DFT results

r2SCAN predicts that Tl2ScInO6 (thallium scandium indium oxide) in R3, No. 146 has a mean Bader basin volume (Tl) of 16.3 Å³, a mean Bader basin volume (Sc) of 8.5 Å³, a mean Bader basin volume (In) of 11.6 Å³ and a mean Bader basin volume (O) of 13.2 Å³.

r2SCAN predicts that Ti3AuC (titanium gold carbide) in P2_1/m, No. 11 has a mean Bader basin volume (Ti) of 11.6 Å³, a mean Bader basin volume (Au) of 24.8 Å³ and a mean Bader basin volume (C) of 13.8 Å³.

r2SCAN predicts that intermetallic LaAuGa2Al in Imm2, No. 44 has a mean Bader basin volume (La) of 22.7 Å³, a mean Bader basin volume (Au) of 29.6 Å³, a mean Bader basin volume (Ga) of 19.5 Å³ and a mean Bader basin volume (Al) of 11.4 Å³.

r²SCAN+U+rVV10 gives KAg2MoCl8 (potassium silver molybdenum chloride) in P-1, No. 2 a mean Bader basin volume (K) of 22.0 Å³, a mean Bader basin volume (Ag) of 19.0 Å³, a mean Bader basin volume (Mo) of 12.2 Å³ and a mean Bader basin volume (Cl) of 27.8 Å³.

r2SCAN predicts that Ni9PtGe2 (nickel platinum germanide) in P4/mmm, No. 123 has a mean Bader basin volume (Ni) of 10.5 Å³, a mean Bader basin volume (Pt) of 16.4 Å³ and a mean Bader basin volume (Ge) of 12.6 Å³.

r²SCAN+U predicts that Sr4Y2Cu4Fe2O15 in Fmmm, No. 69 has a mean Bader basin volume (Sr) of 16.2 Å³, a mean Bader basin volume (Y) of 11.8 Å³, a mean Bader basin volume (Cu) of 9.3 Å³, a mean Bader basin volume (Fe) of 8.3 Å³ and a mean Bader basin volume (O) of 12.5 Å³.

r2SCAN gives GdAg6O8Cl in Fm-3m, No. 225 a mean Bader basin volume (Ag) of 17.0 Å³, a mean Bader basin volume (Gd) of 14.1 Å³, a mean Bader basin volume (Cl) of 32.8 Å³ and a mean Bader basin volume (O) of 12.0 Å³.

r2SCAN gives intermetallic Sc6PdBi2 in P-62m, No. 189 a mean Bader basin volume (Sc) of 14.6 Å³, a mean Bader basin volume (Pd) of 39.6 Å³ and a mean Bader basin volume (Bi) of 42.2 Å³.

r2SCAN gives intermetallic Y6MgZn2 in Immm, No. 71 a mean Bader basin volume (Y) of 24.7 Å³, a mean Bader basin volume (Mg) of 39.3 Å³ and a mean Bader basin volume (Zn) of 32.0 Å³.

r2SCAN gives BaSi(AsO4)2 in C2/m, No. 12 a mean Bader basin volume (Ba) of 24.8 Å³, a mean Bader basin volume (Si) of 2.5 Å³, a mean Bader basin volume (As) of 7.6 Å³ and a mean Bader basin volume (O) of 14.6 Å³.

r2SCAN gives Y2ZrSi2 (yttrium zirconium silicide) in P4/mbm, No. 127 a mean Bader basin volume (Y) of 16.6 Å³, a mean Bader basin volume (Zr) of 23.6 Å³ and a mean Bader basin volume (Si) of 27.5 Å³.

r2SCAN gives RbEu2F7 (rubidium europium fluoride) in Cmmm, No. 65 a mean Bader basin volume (Rb) of 28.4 Å³, a mean Bader basin volume (Eu) of 14.7 Å³ and a mean Bader basin volume (F) of 17.0 Å³.